[r2SCAN] K₄Ag₃F₁₀ [I4/mmm, #139]: magnetic moment = 0.67 μB/formula unit
[r2SCAN] LaPtIn [P-62m, #189]: magnetic moment = 0.00 μB/formula unit